{"compound": "AgTeO₂(NO₃)", "space_group": "Pbcn", "method": "DFT (r2SCAN)", "vibrational free energy at 50 K [meV atom⁻¹]": 78, "vibrational free energy at 100 K [meV atom⁻¹]": 75, "vibrational free energy at 200 K [meV atom⁻¹]": 60, "vibrational free energy at 298 K [meV atom⁻¹]": 38, "vibrational free energy at 600 K [meV atom⁻¹]": -63, "vibrational free energy at 1000 K [meV atom⁻¹]": -250}